Crystal & Symmetry & System & observed & Theory & Remark & Result \\
\hline
Zn₂AgSrF₈ & I4̄ & - & - & DFT (r2SCAN) & - & shortest Zn–F bond length 1.91 Å; shortest Ag–F bond length 2.24 Å; shortest Sr–F bond length 2.40 Å \\
Cr₃Nb₃N(111) & Fd3̄m & outermost layer 3 Cr, subsurface 3 Nb & - & DFT (r2SCAN) & - & work function φ 4.20 eV \\
Y2In3Ga3N8 & P3m1 & - & - & hybrid DFT (HSE06) & - & ΔE_f -0.46 eV/atom \\
HfCu₂Si & Cmcm & - & - & DFT (r2SCAN) & - & interband ε_2 averaged over 800–2500 nm 25 \\
yttrium diboride (101̄0)/Sr₂Sn(001) interface & - & - & - & r2SCAN+rVV10 & this method failed a lab check: work of separation & W_sep 2.02 J/m² \\
Zn₃Mg₂S₄Se & R3m & - & - & PET-OMAD-S (machine-learned potential) & - & wavenumber of the lowest-lying optical phonon at the Brillouin zone centre (negative if imaginary) 39.08 cm⁻¹; average lattice thermal conductivity at 300 K 10.55 W m⁻¹ K⁻¹; κ_L perpendicular to c at 300 K 13.24 W m⁻¹ K⁻¹; κ_L along the c axis at 300 K 5.162 W m⁻¹ K⁻¹; average κ_L at 300 K (isotopically pure) 11.03 W m⁻¹ K⁻¹ \\
aluminum(100)/strontium selenide (100) & - & - & - & r2SCAN+rVV10 with HSE06 band edges & this method failed a lab check: a barrier's change between two metals on one substrate & Schottky barrier to the conduction band 1.14 eV; Schottky barrier to the valence band 1.80 eV \\
Pt₂ScMgSr & I4̄m2 & lattice fixed to that of SrMgTiPt₂ & - & DFT (LDA) & - & N(E) within ~0.2 eV of E_F 0.452 states/eV per atom \\
Co₂MgF₆ & R3 & - & - & r2SCAN+U and PBEsol+U & - & 11 component of the elastic stiffness tensor in Voigt notation 117 GPa; 12 component of the elastic stiffness tensor in Voigt notation 52.9 GPa; 13 component of the elastic stiffness tensor in Voigt notation 48.6 GPa; 33 component of the elastic stiffness tensor in Voigt notation 99.4 GPa; 44 component of the elastic stiffness tensor in Voigt notation 34.5 GPa; 14 component of the elastic stiffness tensor in Voigt notation -4.7 GPa \\
AuPdF₅ & P1̄ & absolute temperature 300 K & - & DFT (r2SCAN) & - & lattice thermal conductivity (k_L) 2.3 W m⁻¹ K⁻¹; lattice thermal conductivity without isotope scattering 2.3 W m⁻¹ K⁻¹; lattice thermal conductivity at a grain size of 100 nm 2.1 W m⁻¹ K⁻¹; phonon thermal diffusivity D_ph 0.99 mm²/s; volumetric specific heat at constant volume 2.36 MJ/(m³ K); heat-capacity-weighted anharmonic linewidth (% of frequency) 7.0 \\
germanium(001) contacted by V₃Ge & - & - & - & r2SCAN with HSE06 band edges & - & Schottky barrier to the conduction band 0.58 eV; Schottky barrier to the valence band 0.07 eV \\
CeRbS₂ & R3̄m & +6.75% shear, axes [112̄0] and [0001] & - & r2SCAN+SOC & - & largest single-site spin moment (m_max) 0.974 μB; magnitude of the largest atomic orbital magnetic moment 0.190 μB \\
SrMn6O12 & C2/m & - & - & r2SCAN+U & - & average Bader volume of Sr 19.1 Å^3; average Bader volume of Mn 6.9 Å^3; average Bader volume of O 12.1 Å^3 \\
CuPSe₂ & Pnma & - & - & DFT (r2SCAN) & - & V/N 22.9 A^3/atom \\
Ba₃GeO₄ & Pmn2₁ & positive charge carriers (holes) & - & r2SCAN + SOC & - & maximum power factor divided by relaxation time at 300 K with a Seebeck coefficient magnitude of at least 100 μV/K 11 ×10¹⁰ W/(m K² s) \\
Pd₄Nb₅P₄ & I4/m & - & - & DFT (PBEsol) & - & ΔE_f -0.85 eV/atom \\
Nb₂AlScO₈ & Cm & neutral vacant oxygen site (site 8 of 8), 36-atom supercell & - & hybrid DFT (HSE06) & - & computed maximum bandgap in the neighbourhood of the Fermi energy 3.190 eV; computed highest occupied to lowest unoccupied eigenvalue gap 1.776 eV \\
AlAu₄Cu₅ & P1̄ & - & - & DFT (r2SCAN) & - & compression modulus 154 GPa \\
Ga₂PtRu & P4/mmm & - & - & DFT (r2SCAN) & - & Ga 4p PDOS per atom integrated over occupied states 2.1; centroid of the occupied Ga 4p PDOS (E_F = 0) -5.14 eV \\
Ti2Nb2C3 & R-3m & double counting: fixed, bands: r2scan, kelvin: 600 & - & r2SCAN+DMFT at 600 K with a fixed double counting, paramagnetic & - & energy gap from paramagnetic DMFT 0.0 eV; m*/m_band (DMFT) 1.06; DMFT Sommerfeld coefficient C_el/T per formula unit 3.7 mJ/(mol K²); maximum single-axis long-lived local moment of the paramagnetic phase from DMFT 0.00 μB; maximum DMFT instantaneous local moment √⟨m_z²⟩ 1.65 μB \\
Mo₃Ni₂O₈ & P6₃mc & - & - & DFT (r2SCAN) & doubtful: this method may have relaxed the cell to another structure than the given one & V/N 11.2 A^3/atom \\
PdCs₂S₂ & Immm & - & - & DFT (r2SCAN) & - & V/N 29.4 A^3/atom \\
WHfCa₂O₆ & P2₁/c & - & - & r2SCAN+U & - & √⟨u²⟩ per Cartesian component for Ca at 298 K 0.084 Å; √⟨u²⟩ per Cartesian component for Hf at 298 K 0.056 Å; √⟨u²⟩ per Cartesian component for W at 298 K 0.052 Å; √⟨u²⟩ per Cartesian component for O at 298 K 0.083 Å \\
zincblende MgSe & - & - & band gap 4.05 eV (zinc blende, 300 K) & HSE06+D3 & - & computed band gap 3.82 eV \\